DFT results

With PW91, we obtain for MgO (magnesium oxide) in P4₂/mnm a conventional cell volume (8 atoms) of 103.3 Å³ and a volume per atom of 12.91 Å³.
With PET-MAD-S 1.6 (machine-learned potential), we obtain for C5Ge2Si5 in Pmm2 a unit cell volume of 146.7 Å³ and a number of atoms in the cell of 12.
With r²SCAN+rVV10, we obtain for AgAuI2Cl2 in C2/c a cell volume (24 atoms) of 708.2 Å³ and a volume per atom of 29.51 Å³.
With r²SCAN, we obtain for Mg₃CuAg₄ in I4/mmm a unit-cell volume of 271.2 Å³, a number of formula units Z of 2 and a volume per atom of 16.95 Å³.
With BLYP, we obtain for Pt₂Si₃ in P-3m1 a unit-cell volume of 88.27 Å³, a number of formula units Z of 1 and a volume per atom of 17.65 Å³.
Calculations on ordered Cd₀.₈₇₅Zn₀.₁₂₅Te in F-43m with r²SCAN+rVV10 yield a conventional cell volume (64 atoms) of 2159 Å³ and a volume per atom of 33.73 Å³.
With rSCAN, we obtain for In₂AlN₃ in P3m1 a volume of the unit cell (12 atoms) of 165.6 Å³ and a volume per atom of 13.80 Å³.
With r²SCAN, we obtain for Ba3Sr3Be2O8 in P1 a unit cell volume (16 atoms) of 257.8 Å³ and a volume per atom of 16.11 Å³.
Calculations on Pb₄S₂SeTe in P2/m with MACE-MPA-0 (machine-learned potential) yield a cell volume of 240.4 Å³ and a number of atoms in the cell of 8.
Calculations on TaPd₆Zn in P4/mmm with r²SCAN yield a cell volume (Z = 1) of 119.0 Å³.
Calculations on Ba₂PbMoO₆ in I4/m with HSE yield a volume of the conventional unit cell of 318.3 Å³ and a number of formula units Z of 2.
With HSE06+D3, we obtain for TlOCl (thallium oxychloride) in Pmmn a cell volume V (Z = 2) of 121.6 Å³.
With r²SCAN, we obtain for CuAl3 in Cmcm a cell volume of 253.4 Å³ and a number of formula units Z of 4.
Calculations on ordered Ga₀.₂₅Al₀.₇₅N in Cm with GGA-PBEsol yield a unit cell volume (16 atoms) of 171.3 Å³.
With r²SCAN, we obtain for LiAl2TaN4 in I-4 a unit cell volume (Z = 2) of 182.7 Å³.
With r²SCAN, we obtain for CaZrSb in P4/nmm a volume of the unit cell of 160.6 Å³, a number of formula units Z of 2 and a volume per atom of 26.77 Å³.
With DFT-LDA, we obtain for Sc₃AlSi₂ in Immm a unit cell volume (Z = 2) of 213.3 Å³.
With r²SCAN, we obtain for Mg₂ZnSn in P4/mmm a unit cell volume (Z = 1) of 80.84 Å³.
Calculations on Sc2HfIr2 in P-3m1 with GGA-PBEsol yield a conventional cell volume of 96.56 Å³ and a number of formula units Z of 1.
Calculations on CaAuZn3 in I4mm with HSE yield a conventional cell volume (Z = 2) of 199.7 Å³.
With GGA-PBE, we obtain for AgNS₃ in R3c a volume of the unit cell (hexagonal axes) of 569.3 Å³ and a number of atoms in the cell of 30.
Calculations on Na₃BS₃ (sodium orthothioborate) in C2/c with DFT-LDA yield a unit cell volume (Z = 4) of 538.7 Å³.
Calculations on AgSbCl₆ in R-3 with GGA-PBE yield a unit-cell volume (hexagonal axes) of 669.6 Å³ and a number of formula units Z of 3.
Calculations on V2O5 in Cmcm with rev-vdW-DF2 yield a cell volume V (28 atoms) of 406.3 Å³.